DFT results

formula; symmetry; case; theory; remark; result
CuPtO4; I4_1md, tetragonal; -; r2SCAN; -; "d ln M/d ln V 0.22; bulk modulus under hydrostatic loading 218 GPa"
Gd2CoGa8; P4/mmm; -; r2SCAN; -; "V_zz at the Gd nucleus -0.33 ×10²¹ V/m²; asymmetry parameter of the electric field gradient at Gd 0.98; unsigned quadrupole coupling constant (QCC) of Gd 10.3 MHz; highest Gd NQR frequency 5.89 MHz; V_zz at the Co nucleus -0.99 ×10²¹ V/m²; asymmetry parameter of the electric field gradient at Co 0.30"
Mg3MoAs4; Pmn2_1, orthorhombic; -; PBEsol+DMFT; -; "largest lasting magnetic moment of any d shell in the paramagnetic regime 0.056 Bohr magnetons; largest instantaneous d-shell moment m_inst 1.778 Bohr magnetons"
Mg2Ge(110)/ZnSnO3(11-20) interface; -; -; r2SCAN+rVV10; -; "interface separation energy 2.50 J m-2; minimum distance across the interface d_min 1.92 Å; interface dipole -1.19 eV"
beta-tridymite SiO2; -; +2.4% shear deformation between [1-100] and [0001]; BLYP; doubtful; orientationally averaged effective hole mass (harmonic average) 1.499 m₀
B4C; Cm, monoclinic; -; r2SCAN; signs depend on the cell's orientation; "lattice-mediated part of the Pockels coefficient r11 0.07 pm/V; lattice-mediated part of the Pockels coefficient r42 0.14 pm/V; lattice-mediated part of the Pockels coefficient r23 0.10 pm/V; lattice-mediated part of the Pockels coefficient r13 -0.09 pm/V; lattice-mediated part of the Pockels coefficient r33 -0.15 pm/V; lattice-mediated part of the Pockels coefficient r62 -0.05 pm/V"
Mn4AuGaC2; P-6m2; -; r2SCAN + SOC; -; "magnetocrystalline anisotropy constant -0.91 MJ/m³; magnetic anisotropy ΔE -0.13 meV per magnetic atom"
melt-quenched amorphous Si0.5Mg0.31Ti0.1Y0.09O0.96N0.45; -; -; HSE06; a learned potential made the glass; calculated E_g including tail states 3.487 eV
Sr4Cu2O7; P21/c; -; r2SCAN; -; "square root of the a-axis mean-square displacement of Sr at 298 K 0.070 Å; rms displacement of Sr along the b axis at 298 K 0.083 Å; rms displacement of Sr along c at 298 K 0.080 Å; square root of the a-axis mean-square displacement of Cu at 298 K 0.062 Å; rms displacement of Cu along the b axis at 298 K 0.066 Å; rms displacement of Cu along c at 298 K 0.067 Å"
Ba5Sc6O14; Cmc21; -; r2SCAN; -; "conduction-band density-of-states effective mass 0.53 m₀; 300 K effective density of conduction-band states N_C 9.7e+18 per cm³; energy offset of the second conduction band from the first 0.72 eV; hole effective mass 19 m₀; hole DOS mass m_dh 14 m₀; effective density of states in the valence band at 300 K 1.3e+21 per cm³"
AuGa5; C2/m, monoclinic; -; r2SCAN; -; "volume-specific absorption cross-section σ_abs/V of a small sphere in H₂O (400–700 nm) 6.1 μm²/μm³; volume-specific absorption cross-section σ_abs/V of a small sphere in H₂O (700–1350 nm) 1.9 μm²/μm³"
K2MgGeTe4; I-42m, tetragonal; -; r2SCAN+rVV10; -; volume 32.5 Å³/atom